First-principles data

When In2SnSTe2 (space group P3m1) is calculated with PET-MAD-S 1.6 (machine-learned potential) (remark: without LO-TO splitting), the highest zone-center phonon is 148 cm⁻¹.
We ran r2SCAN on NaPtUS3 (space group Cmcm) and found that its energy above hull is 120 meV/atom, its cohesive energy is 4.80 eV/atom, its density is 7.04 g/cm³ and its formation energy with spin-orbit coupling is -1.282 eV/atom.
We ran G0W0@r2SCAN on ε-titanium monoxide and found that its lifetime of electrons at 2 eV by G0W0 is 5.2 fs, its inelastic mean free path of electrons at 2 eV by G0W0 is 0.7 nm, its inelastic mean free path of electrons at 5 eV by G0W0 is 0.4 nm, its lifetime of holes at 2 eV by G0W0 is 8.2 fs and its inelastic mean free path of holes at 2 eV by G0W0 is 1.76 nm.
When trirutile Cr2TeO6 is calculated with r2SCAN, the bulk modulus is 223 GPa.